Simulation summary

[r²SCAN] CaIr2P2 [P3221]: vibrational entropy (50 K) = 13.0 J/(mol K), vibrational entropy (100 K) = 44.5 J/(mol K), vibrational entropy (200 K) = 100.5 J/(mol K), vibrational entropy (298 K) = 141.5 J/(mol K), vibrational entropy (600 K) = 223.0 J/(mol K), vibrational entropy (1000 K) = 285.0 J/(mol K)
[r2SCAN, quasi-harmonic to first order, at constant pressure, with the electrons' part, if any] Cu8Ge [#139]: heat capacity at constant pressure at 300 K by r2SCAN = 222.3 J/(mol K)
[r²SCAN] Al4Cu3Fe [#123]: energy above hull = 27 meV/atom, cohesive energy = 4.06 eV/atom, states at Fermi level = 0.20 per eV per atom, unenhanced Sommerfeld coefficient = 3.76 mJ/(mol K²), density = 5.84 g/cm³
[a learned potential, harmonic, at constant volume, without any electrons' part, on a structure that the potential relaxed and DFT didn't] Sr2O2F2 [#12]: harmonic heat capacity at 298 K by a learned potential = 129.6 J/(mol K)
[r²SCAN] Ir12CoCr3 [#123]: energy above hull = 18 meV/atom, cohesive energy = 6.47 eV/atom, states at Fermi level = 0.87 per eV per atom, unenhanced Sommerfeld coefficient = 32.6 mJ/(mol K²), density = 19.06 g/cm³, formation energy with spin-orbit coupling = -0.178 eV/atom
[r²SCAN] FeNi8B2 [C2/m]: energy above hull = 106 meV/atom, cohesive energy = 5.04 eV/atom, states at Fermi level = 0.69 per eV per atom, unenhanced Sommerfeld coefficient = 17.8 mJ/(mol K²), density = 8.34 g/cm³
[PBEsol+DMFT] FeNi3S4 [P-43m], +2% biaxial strain in the (001) plane: electronic heat capacity coefficient γ = 28.608 mJ/(mol K²)
[r²SCAN] AlPt6La2 [#164]: energy above hull = 15 meV/atom, cohesive energy = 6.17 eV/atom, states at Fermi level = 0.27 per eV per atom, unenhanced Sommerfeld coefficient = 5.76 mJ/(mol K²), density = 14.32 g/cm³, formation energy with spin-orbit coupling = -1.063 eV/atom
[r²SCAN] Mo2Sr3N6 [#44]: isochoric heat capacity (50 K) = 46 J/(mol K), isochoric heat capacity (100 K) = 107 J/(mol K), isochoric heat capacity (200 K) = 176 J/(mol K), isochoric heat capacity (298 K) = 213 J/(mol K), isochoric heat capacity (600 K) = 254 J/(mol K), isochoric heat capacity (1000 K) = 266 J/(mol K)
[r2SCAN+rVV10] silicon boron aluminum oxynitride glass (B/(Si+B+Al) = 0.19, Al/(Si+B+Al) = 0.14, N/(N+O) = 0.6) (remark: a learned potential made the glass): vibrational entropy at 300 K = 1.31 k_B per atom, zero-point energy = 112 meV/atom
[r²SCAN] Fe0.81Co0.08B0.11 glass (remark: a learned potential made the glass): vibrational entropy at 300 K = 3.22 k_B per atom, zero-point energy = 43.6 meV/atom
[r²SCAN] AlRhRuTa [#216]: energy above hull = 100 meV/atom, cohesive energy = 6.57 eV/atom, states at Fermi level = 0.60 per eV per atom, unenhanced Sommerfeld coefficient = 5.68 mJ/(mol K²), density = 11.62 g/cm³, formation energy with spin-orbit coupling = -0.752 eV/atom
[r2SCAN+rVV10, harmonic, at constant volume] Mg3B4O [R-3m]: harmonic heat capacity at 298 K by r2SCAN = 132.8 J/(mol K)
[r²SCAN] La2Rh3Si5 [Ibam]: vibrational entropy (50 K) = 23 J/(mol K), vibrational entropy (100 K) = 86 J/(mol K), vibrational entropy (200 K) = 205 J/(mol K), vibrational entropy (298 K) = 291 J/(mol K), vibrational entropy (600 K) = 457 J/(mol K), vibrational entropy (1000 K) = 582 J/(mol K)
[GGA-PBEsol] LiKSe [#129]: mean linear thermal expansion coefficient at 300 K = 27.72 10⁻⁶/K, mean Grüneisen parameter at 300 K = 1.352, heat capacity at constant pressure at 300 K = 71.67 J/(mol K), entropy at 298.15 K = 101.85 J/(mol K)
[r2SCAN+rVV10] SrYSe2 [R-3m]: energy above hull = 24 meV/atom, cohesive energy = 5.11 eV/atom, states at Fermi level = 0.38 per eV per atom, unenhanced Sommerfeld coefficient = 3.56 mJ/(mol K²), density = 5.26 g/cm³